- Zr3(AsO4)4(O2)2 in No. 2: r2SCAN shifted to the HSE06 gap refractive index at long wavelengths 1.68, electronic permittivity 2.82, refractive index at 589 nm 1.70, birefringence at long wavelengths 0.067, birefringence at 589 nm 0.070, Abbe number 33